- TiRu (R-3m, #166): PET-OMAD-S (machine-learned potential) volume of the conventional unit cell (hexagonal axes, 6 atoms) 84.63 Å³
- helvite (Be3Mn4Si3O12S): HSE06 volume of the conventional unit cell (Z = 2) 568.1 Å³, volume per atom 12.35 Å³
- GdAs31Te16Se32 (Cm, #8): r2SCAN+rVV10 volume of the conventional unit cell (160 atoms) 4181 Å³, volume per atom 26.13 Å³
- NbOsSb (F-43m, #216): HSEsol volume of the conventional unit cell 230.5 Å³, number of formula units Z 4
- BiSb3Se6 (Pm, #6): HSE06+D3(BJ) volume of the conventional unit cell 260.2 Å³, number of atoms in the cell 10
- Cs2AlF5 (P4/mmm): SevenNet-l3i5 (machine-learned potential) volume of the conventional unit cell 174.0 Å³, number of atoms in the cell 8
- Nb4CoPt3 (Pmm2, #25): r²SCAN volume of the conventional unit cell (Z = 1) 127.1 Å³, volume per atom 15.89 Å³
- In2GaP3 (P3m1, #156): GFN1-xTB (tight binding) volume of the conventional unit cell 149.2 Å³, number of formula units Z 1